Computed values

crystal, space group, method, refractive index at long wavelengths, electronic permittivity, refractive index at 589 nm, birefringence at long wavelengths, birefringence at 589 nm, onset of direct absorption at 1 per μm [eV]
CaTi2O(PO4)2, Pnma, r2SCAN+U shifted to the HSE06 gap, 1.76, 3.10, 1.80, 0.031, 0.025, 2.57